Computed values

## MoSe1.727Te0.273 (R3m), random alloy
r2SCAN+rVV10 results
mean nearest neighbour distances (Mo–Se): 2.53 Å
mean nearest neighbour distances (Mo–Te): 2.70 Å

## Sc<sub>0.5</sub>Al<sub>0.5</sub>B<sub>2</sub> (P6/mmm), statistically disordered mixed crystal
r2SCAN meta-GGA results
mean nearest neighbour distances (Al–B): 2.45 Å
mean nearest neighbour distances (Sc–B): 2.47 Å

## Cr<sub>0.125</sub>Ni<sub>0.875</sub>O (Fm-3m), statistically disordered mixed crystal
r2SCAN+U results
mean nearest neighbour distances (Ni–O): 2.10 Å
mean nearest neighbour distances (Cr–O): 2.12 Å

## CuTiCoS<sub>4</sub> (Fd-3m), statistically disordered mixed crystal
r2SCAN meta-GGA results
mean nearest neighbour distances (Ti–S): 2.43 Å
mean nearest neighbour distances (Co–S): 2.30 Å

## MgAl<sub>0.5</sub>V<sub>1.5</sub>O<sub>4</sub> (I4<sub>1</sub>/a), statistically disordered mixed crystal
r2SCAN+U results
mean nearest neighbour distances (V–O): 2.03 Å
mean nearest neighbour distances (Al–O): 1.92 Å

## Sn<sub>0.75</sub>Fe<sub>0.25</sub>Pt<sub>3</sub> (Pm-3m), statistically disordered mixed crystal
r2SCAN meta-GGA results
mean nearest neighbour distances (Fe–Pt): 2.78 Å
mean nearest neighbour distances (Sn–Pt): 2.84 Å

## Mo0.476Nb0.524Si2 (P6222), random alloy
r2SCAN meta-GGA results
mean nearest neighbour distances (Mo–Si): 2.65 Å
mean nearest neighbour distances (Nb–Si): 2.67 Å

## Mg<sub>0.25</sub>Sc<sub>0.75</sub>Ni<sub>2</sub>Sn (Fm-3m), statistically disordered mixed crystal
r2SCAN meta-GGA results
mean nearest neighbour distances (Sc–Ni): 2.68 Å
mean nearest neighbour distances (Mg–Ni): 2.68 Å

## In0.244Al0.756Sb (F-43m), random alloy
r2SCAN+rVV10 results
mean nearest neighbour distances (In–Sb): 2.80 Å
mean nearest neighbour distances (Al–Sb): 2.67 Å

## WSe<sub>1.778</sub>S<sub>0.222</sub> (P6<sub>3</sub>/mmc), statistically disordered mixed crystal
r2SCAN+rVV10 results
mean nearest neighbour distances (W–S): 2.41 Å
mean nearest neighbour distances (W–Se): 2.53 Å